Simulation summary

r2SCAN run on intermetallic Sc3MoAl8 (R3m) finished: average volume per atom = 17.0 Å^3/atom
r2SCAN run on Na6CoSe4 (sodium cobalt selenide) (P6_3mc) finished: energy separation to the next valence band of the same spin = 0.00 eV
r2SCAN+rVV10 run on F-43m InSb(110) on P-3m1 Sm2O2Se(01-11) finished: interfacial work of separation = 0.342 J m⁻², closest atomic contact across the interface = 2.29 angstrom, interface dipole barrier = 0.796 eV
r2SCAN+rVV10 with HSE06 band edges run on fibrous red phosphorus (P), substitutional selenium dopant (Se_P), site 2i at 0.29 0.37 0.33 finished: ZPL of the conduction-band-to-defect transition (initial charge state +1) = 1.29 eV, structural relaxation energy after a defect of charge +1 captures an electron = 0.54 eV, mean phonon energy E_ph for capture of an electron by the +1 charge state = 22 meV, lower bound on the electron–phonon coupling strength (Huang–Rhys S) for electron capture at defect charge +1 = 24.5, classical barrier for nonradiative electron capture in the +1 charge state = 0.26 eV, photoluminescence peak energy for radiative recombination of a conduction-band electron with the defect in charge state +1 = 0.75 eV
r2SCAN run on Li2CaGdF8 (lithium calcium gadolinium fluoride) (I-4) finished: magnetic moment = 0.50 Bohr magnetons per atom
PET-OMat-S (machine-learned potential) run on intermetallic CaMgCu (I4mm) finished: polycrystalline shear modulus in the Voigt-Reuss-Hill approximation = 19.49 GPa, Young's modulus E in the Hill approximation = 49.89 GPa, elastic constant C11 = 61.72 GPa, elastic constant C12 = 27.94 GPa, elastic constant C13 = 28.35 GPa, elastic constant C33 = 49.30 GPa
r2SCAN+SOC run on intermetallic Ca2PtAu (P4/mmm) finished: average volume per atom = 22.0 Å^3/atom
r2SCAN run on Gd3Y13O24 (gadolinium yttrium oxide) (P1) finished: energy above the convex hull = 1 meV/atom, atomisation energy per atom = 7.19 eV/atom, crystal density = 5.54 g cm⁻³
r2SCAN run on intermetallic VCoNi2 (I-4m2) finished: abs(C_Q) for Co = 12.5 MHz, position of the highest-frequency peak in the cobalt NQR spectrum = 2.67 MHz
r2SCAN+rVV10 run on K2AgLaBr6 (potassium silver lanthanum bromide) (P2_1/c) finished: theoretical min. direct gap = 3.69 eV
PET-OMAD-S (machine-learned potential) run on Sc2Mo2BC2 (P1) finished: aggregate shear-wave velocity V_S = 4.165 km s⁻¹, elastic Debye temperature θ_D = 583.5 K
r2SCAN run on Sc4NCl6 (Pbam) finished: Sc 3d orbital occupancy per atom = 1.6, occupied Sc 3d band center relative to the Fermi level = -3.45 eV, N 2p orbital occupancy per atom = 4.3, occupied N 2p band center relative to the Fermi level = -4.58 eV, Cl 3p orbital occupancy per atom = 5.4, occupied Cl 3p band center relative to the Fermi level = -5.76 eV
r2SCAN run on intermetallic CoPd8Zn2 (C2/m) finished: abs(C_Q) for Zn = 5.08 MHz, position of the highest-frequency peak in the zinc NQR spectrum = 1.52 MHz
r2SCAN run on VCr2Ga (Ama2) finished: saturation magnetisation μ_0M_s = 0.098 T, spin polarization P at the Fermi energy = -32 %
r2SCAN+rVV10 with HSE06 band edges run on hexagonal thallium(0001)/rhombohedral LaSb5O12(10-11) (remark: this method failed a lab check: a barrier's change between two metals on one substrate) finished: n-SBH = 1.22 eV, p-SBH = 3.49 eV
r2SCAN run on Ag2MnGeS4(110) slab (I-4), terminated by a half-occupied layer of AgMn, with S beneath finished: local magnetic moment of the topmost Mn atoms = 4.15 μB
HSE06 run on MgCuP (P4/nmm), Cu 2p3/2 core level finished: core-level binding energy referenced to the VBM = 931.37 eV
SOGGA run on Cu2O (Pn-3m), +3% shear strain between [110] and [001] finished: energy relative to the unstrained structure = 0.114 meV/atom, shearing stress (τ) = 0.081 GPa
r2SCAN+SOC run on Al3BN3Sb (P3m1) finished: formation energy = -0.71 eV/atom
r2SCAN+rVV10 run on F-43m ZnSe(100) on R-3m LiCoO2(10-14) finished: interfacial work of separation = 0.91 J m⁻², closest atomic contact across the interface = 1.98 angstrom, interface dipole barrier = 0.75 eV
r2SCAN with HSE06 band edges run on wurtz-stannite Ag2CdGeS4, lithium on the cadmium site (Li_Cd), in the growth that favours it most finished: formation energy at the VBM for charge state 0 = 0.76 eV, formation energy at the VBM for charge state -1 = 0.87 eV
r2SCAN+rVV10 run on BaAg2ThBr8 (barium silver thorium bromide) (P-1) finished: electric field gradient (EFG) V_zz at silver nuclei = -10.3 ×10²¹ V/m², EFG asymmetry parameter η at the Ag site = 0.61, electric field gradient (EFG) V_zz at barium nuclei = 8.68 ×10²¹ V/m², EFG asymmetry parameter η at the Ba site = 0.50, abs(C_Q) for Ba = 49.5 MHz, position of the highest-frequency peak in the barium NQR spectrum = 25.8 MHz
r2SCAN run on rutile NiO2, no spin finished: formation energy = -0.76 eV/atom
r2SCAN run on YbPd2Sn (Fm-3m) finished: plasma energy ħω_p = 5.07 eV, Fermi velocity v_F (rms) = 2.97 ×10⁵ m/s, λ × ρ_0 = 9.86 ×10⁻¹⁶ Ω m², spin polarisation of the current = 36 %
r2SCAN run on CaZr2TeO8 (Cmmm), -3% biaxial strain in the (001) plane finished: average volume per atom = 12.3 Å^3/atom
PBEsol run on Pd3Ge4 (palladium germanide) (R-3m), (01-12) surface plane finished: surface energy γ = 1.00 J m⁻²
r2SCAN+rVV10 run on La2RuSe (lanthanum ruthenium selenide) (P4mm) finished: spectral extent of optical hyperbolicity = 0.00 eV, average interband contribution to Im(ε) in the 800–2500 nm range = 23
r2SCAN run on intermetallic AuAg4Sn (C2/m) finished: formation energy = -0.01 eV/atom
HSE06 run on GaAs (gallium arsenide), vacancy–silicon complex (V_Ga–Si_As) (remark: Si_As–v_Ga(0) can rearrange into a lower defect; Si_As–v_Ga can rearrange into a lower defect) finished: (-2/0) thermodynamic transition level above the valence band edge = 0.55 eV, (-2/0) thermodynamic transition level below the conduction band edge = 0.80 eV
r2SCAN run on Ce2AgO2S2 (P-3m1) finished: saturation magnetisation μ_0M_s = 0.077 T, spin polarization P at the Fermi energy = 100 %
r2SCAN with spin–orbit coupling run on C2H6N4S2 (C2/c) finished: VB spin splitting = 0.00 meV, α (VB spin splitting) = 0.00 eV Å, SOC-induced conduction-band spin splitting = 0.00 meV, spin-splitting parameter α of the conduction band = 0.00 eV Å
r2SCAN run on intermetallic LaRuGa3 (Pm-3m) finished: plasma energy ħω_p = 2.96 eV, Fermi velocity v_F (rms) = 3.52 ×10⁵ m/s, λ × ρ_0 = 23.5 ×10⁻¹⁶ Ω m², spin polarisation of the current = 0.0 %